Simulation summary

crystal; symmetry; case; method; limiting barrier from rutile TiO2 by HSE06 [eV]; barrier for holes from rutile TiO2 by HSE06 [eV]; barrier for electrons from rutile TiO2 by HSE06 at the most stable face [eV]
monoclinic RbTaSBr4; C2; (1 0 0) slab; band alignment (HSE06, as a correction to r2SCAN+rVV10); -0.94; -0.94; 0.41